At the r2SCAN+rVV10 level, AgTaTe4 in #2 shows a states at the Fermi level of 0.20 per eV per atom.

According to DFT (r2SCAN), CaGaTeO6 in #163 has a states at the Fermi level of 0.67 per eV per atom.

According to r2SCAN+U, La3Cu2AmO8 in #99 has a states at the Fermi level of 0.32 per eV per atom.

At the DFT (r2SCAN) level, Sr2Ag3ZnIn4 in #115 shows a states at the Fermi level of 0.45 per eV per atom.